First-principles data

Calculations on AgAlSe₂ (P-4m2) with r²SCAN+rVV10 and r²SCAN yield a largest longitudinal e of 0.16 C/m², a largest longitudinal d of 4.0 pC/N, a largest shear d of 8.3 pC/N, a size of hydrostatic d of 0.0 pC/N, a largest longitudinal g of 54.0 mV m/N and a largest thickness coupling k2 of 0.4 %.

With r²SCAN+rVV10 and r²SCAN, we obtain for GaPSe2S2 (P1) a largest longitudinal e of 0.09 C/m², a largest longitudinal d of 2.9 pC/N, a largest shear d of 8.4 pC/N, a size of hydrostatic d of 2.8 pC/N, a largest longitudinal g of 38.7 mV m/N and a largest thickness coupling k2 of 0.3 %.